crystal  symmetry  system  theory  remark  magnetic moment [μ_B/atom]  experimental value
alpha-NaFeO2-type SrHfN2  R-3m  -  r2SCAN  -  0.00  -
GaNb₂Ta  P4₂/mmc  -  PBEsol  -  0.00  -
Br₅LiRbU  C2/c  -  r2SCAN+U  -  0.38  -
GaNaP₂Rb₄  Ibam  -  PBEsol  -  0.00  -
L21 Cu₂MnSb  -  -  TM  -  0.96  -
CuMn3F8  C2/m  -  r2SCAN+U  -  1.17  -
GeO₄Pd  Cmmm  -  r2SCAN  -  0.00  -
C₂CrTi  P2₁/m  -  r2SCAN  the magnetic order is undecided  0.00  -
HoIr  Pm-3m  -  revTPSS  4f moments left out  0.00  -
magnetoplumbite (lead hexaferrite)  -  -  r2SCAN+D3  D3 may have made this false  0.62  saturation moment per atom 0.625 μB (magnetoplumbite)
dilithium chromate  Fd-3m  -  r2SCAN  -  0.00  -
Fe2CoNiGe8  Immm  +1.6% biaxial strain in the (010) plane  OFR2  -  0.11  -